Simulation summary

We ran r2SCAN on rhombohedral BiInO3 (bismuth indate) (R-3) and found that its mean phonon frequency (Bi) is 103 cm-1, its mean phonon frequency (In) is 165 cm-1 and its mean phonon frequency (O) is 360 cm-1. We ran r2SCAN on trigonal Ba3O9PdSn2 (P-3m1) and found that its mean phonon frequency (Ba) is 114 cm-1, its mean phonon frequency (Pd) is 244 cm-1, its mean phonon frequency (Sn) is 214 cm-1 and its mean phonon frequency (O) is 355 cm-1. We ran r2SCAN on Li6MoN4 (P42/nmc) and found that its mean phonon frequency (Li) is 430 cm-1, its mean phonon frequency (Mo) is 288 cm-1 and its mean phonon frequency (N) is 499 cm-1. When Ba2LaAlTe5 (Cmc21) is calculated with r²SCAN+rVV10, the mean phonon frequency (Ba) is 79 cm-1, the mean phonon frequency (La) is 103 cm-1, the mean phonon frequency (Al) is 257 cm-1 and the mean phonon frequency (Te) is 91 cm-1. We ran r2SCAN on tetragonal CdMg30O32Zn (P4/mmm) and found that its mean phonon frequency (Mg) is 346 cm-1, its mean phonon frequency (Cd) is 170 cm-1, its mean phonon frequency (Zn) is 184 cm-1 and its mean phonon frequency (O) is 442 cm-1. We ran r²SCAN+U on orthorhombic B2Fe3O6 (Pnnm) and found that its mean phonon frequency (Fe) is 194 cm-1, its mean phonon frequency (B) is 882 cm-1 and its mean phonon frequency (O) is 491 cm-1. We ran r2SCAN on MgPt5As (P4/mmm) and found that its mean phonon frequency (Mg) is 260 cm-1, its mean phonon frequency (Pt) is 113 cm-1 and its mean phonon frequency (As) is 190 cm-1. When HgZnS2 (I-42d) is calculated with r2SCAN, the mean phonon frequency (Hg) is 58 cm-1, the mean phonon frequency (Zn) is 145 cm-1 and the mean phonon frequency (S) is 256 cm-1. We ran r2SCAN on orthorhombic AsCuSe (Pbcn) and found that its mean phonon frequency (Cu) is 131 cm-1, its mean phonon frequency (As) is 170 cm-1 and its mean phonon frequency (Se) is 156 cm-1. When monoclinic BaCa2F6 (C2/m) is calculated with r2SCAN, the mean phonon frequency (Ba) is 96 cm-1, the mean phonon frequency (Ca) is 244 cm-1 and the mean phonon frequency (F) is 235 cm-1. We ran r2SCAN on β-K2SO4-type cesium selenate and found that its mean phonon frequency (Cs) is 60 cm-1, its mean phonon frequency (Se) is 323 cm-1 and its mean phonon frequency (O) is 401 cm-1. We ran r²SCAN+rVV10 on monoclinic MnPSe3 (manganese phosphorus triselenide) (C2/m) and found that its mean phonon frequency (Mn) is 130 cm-1, its mean phonon frequency (P) is 378 cm-1 and its mean phonon frequency (Se) is 140 cm-1.